Computed values

formula  space group  case  functional  remark  result  lab value
Ba3In8Al3  C2/m  -  r2SCAN meta-GGA  -  ρλ along the worst axis 32.5 ×10⁻¹⁶ Ω m²  -
cubic Y3Al5O12(100) deposited on rhombohedral KNdS2(10-14)  -  -  r2SCAN+rVV10  -  W_sep 0.92 J m-2; shortest interfacial contact distance 2.21 Å; interface dipole -0.28 eV  -
LaNi2Zn2  I4/mmm  -  r2SCAN meta-GGA  -  principal EFG component Vzz at the La site 4.70 ×10²¹ V/m²; ηQ(La) 0.00; magnitude of the La quadrupole coupling constant 23.4 MHz; La NQR frequency ν_NQR (highest line) 5.01 MHz; principal EFG component Vzz at the Ni site -2.84 ×10²¹ V/m²; ηQ(Ni) 0.00  -
Co8In  I4/mmm  -  r2SCAN meta-GGA  -  Co-3d N(EF) per eV per Co atom 0.55; In-5s N(EF) per eV per In atom 0.054; In-5p N(EF) per eV per In atom 0.22  -
Ba2IrO6  Fm-3m  -  MACE-MPA-0 (machine-learned potential)  without LO-TO splitting  top zone-centre optical mode 688 cm⁻¹  -
sodium molybdate  Fd-3m  -  r2SCAN meta-GGA  -  high-frequency dielectric constant ε∞ used in the polaron model 2.81; static relative permittivity εs entering the polaron model 5.9; average energy of the polar LO modes 54 meV  -
Br5IInNa2Sb  P1  -  DFT (PBEsol)  -  computed energy band gap 1.44 eV  -
Mn2PdPt9  P4/mmm  -  r2SCAN meta-GGA  -  computed energy band gap 0.00 eV  -
La2MgNi2  P4/mbm  -  r2SCAN meta-GGA  -  first moment of the normalized lanthanum partial phonon density of states 84 cm⁻¹; first moment of the normalized magnesium partial phonon density of states 186 cm⁻¹; first moment of the normalized nickel partial phonon density of states 89 cm⁻¹  -
Al2CS  I-42d  -  r2SCAN meta-GGA  -  principal EFG component Vzz at the Al site -6.56 ×10²¹ V/m²; ηQ(Al) 0.49; magnitude of the Al quadrupole coupling constant 23.2 MHz; Al NQR frequency ν_NQR (highest line) 6.69 MHz; principal EFG component Vzz at the C site 0.23 ×10²¹ V/m²; ηQ(C) 0.00  -
Mo3Se8W  P-6m2  -  r2SCAN+rVV10  -  αV/3 at 1000 K 8.4 ×10⁻⁶ K⁻¹; αV/3 at 1300 K 8.4 ×10⁻⁶ K⁻¹  -
BrH3S  R3m  +3% uniaxial strain along [1-100]  BEEF-vdW  doubtful: it relaxed to a cell whose proportions differ from the given one's by over 8%  average volume per atom 17.9 Å³/atom  -
CrP2RbS2Se5  C2  -  r2SCAN+rVV10  -  magnitude of the Cr quadrupole coupling constant 1.25 MHz; Cr NQR frequency ν_NQR (highest line) 0.628 MHz; principal EFG component Vzz at the P site 2.44 ×10²¹ V/m²; ηQ(P) 0.28; principal EFG component Vzz at the S site 18.2 ×10²¹ V/m²; ηQ(S) 0.39  -
NaBH4  P42/nmc  Ca on Na's site  HSE06 hybrid DFT  -  (+1/0) thermodynamic transition level above the valence band edge 6.59 eV; (+1/0) thermodynamic transition level below the conduction band edge 1.03 eV; (0/-1) thermodynamic transition level above the valence band edge 7.33 eV; (0/-1) thermodynamic transition level below the conduction band edge 0.29 eV  -
Sr4Ce3PaN8  R-3m  -  r2SCAN meta-GGA  -  formation energy per atom -1.47 eV/atom  -
CoCr2Se4  C2/m  -  HSE06 hybrid DFT  -  density of states within about 0.2 eV of the Fermi energy 0.203 states/eV per atom; spin polarisation near the Fermi level 87.83 %; highest spin moment of any atom 3.136 μB  -
As2CaO6  P-31m  V_{As}, in the growth that favours it most  r2SCAN with HSE06 band edges  -  energy of defect formation with the Fermi level at the gap centre 8.11 eV  -
HfMg2N4Zr  P2/m  at 600 K  r2SCAN meta-GGA  -  frequency ω at which the normalized cumulative κL of 100 nm grains reaches 50% 130 cm⁻¹; frequency ω at which the normalized cumulative κL of 100 nm grains reaches 90% 418 cm⁻¹  -
CrPS3Te  C2/m  -  r2SCAN+rVV10 shifted to the HSE06 gap  -  computed onset–gap separation (E_onset − E_gap) 0.46 eV; direct absorption edge (α = 10 μm⁻¹) 2.43 eV; 589 nm absorption coefficient due to k-conserving transitions 2.1 per μm; maximum theoretical PV efficiency for a 0.5-micrometer-thick absorber (direct absorption only) 16.0 %  -
O3SSi2  P1  P1 order with 42% unlike pairs  SevenNet-l3i5 (machine-learned potential)  -  ΔE relative to the C2 ordered structure (54% unlike pairs) 4.977 meV atom⁻¹  -
C7H5P  Pc  -  r2SCAN+D3(BJ)  -  average volume per atom 11.9 Å³/atom  -
Ag2Ga2S3Te  C2  positive charge carriers (holes)  HSE06 with spin–orbit coupling  -  Seebeck coefficient α for a doping density of 1e+18/cm³ at room temperature 484 μV/K; Seebeck coefficient α for a doping density of 1e+19/cm³ at room temperature 296 μV/K; Seebeck coefficient α for a doping density of 1e+20/cm³ at room temperature 168 μV/K; Seebeck coefficient α for a doping density of 1e+21/cm³ at room temperature 101 μV/K  -
Ca4S3Se  Pm-3m  -  r2SCAN meta-GGA  -  incompressibility 59 GPa  -
defect chalcopyrite ZnGa2S4  I-4  at 300 K  r2SCAN meta-GGA  -  lattice thermal conductivity along the a axis within a single 100 nm grain 5.4 W m⁻¹ K⁻¹; κL along b in a single 100 nm grain 5.4 W m⁻¹ K⁻¹; c-axis κph within one 100 nm crystallite 7.2 W m⁻¹ K⁻¹  -
CaHfO8V2  I-4m2  -  HSE06 hybrid DFT  -  computed energy band gap 4.09 eV  -
fcc calcium  Fm-3m  -  r2SCAN meta-GGA  -  ρ 1.54 g/cm3; density of states at the Fermi level 1.245 per eV per atom  density = 1.52 g/cm³ (initial density of shock samples)
Al2Si4Ta3  C2  -  r2SCAN meta-GGA  -  average volume per atom 15.0 Å³/atom  -
Ta2VCo9  P4/mmm  -  r2SCAN meta-GGA  -  mean Bader atomic volume of tantalum 12.3 Å³; mean Bader atomic volume of vanadium 9.0 Å³; mean Bader atomic volume of cobalt 11.6 Å³  -
LaRh2Zr2  I4/mmm  -  r2SCAN meta-GGA  -  ε′(633 nm) 0.43; optical dielectric constant (imaginary part, 633 nm) 22  -
Pb4GeS5  I4  -  mBEEF  -  average electron effective mass 0.27 m₀  -
CrMnVW  F-43m  -  r2SCAN meta-GGA  -  total magnetic moment per atom 0.07 μB/atom  -
Lu3ScO6  R-3  interstitial Sc  r2SCAN with HSE06 band edges  -  (0/-1) thermodynamic transition level above the valence band edge 5.79 eV; (0/-1) thermodynamic transition level below the conduction band edge 0.16 eV  -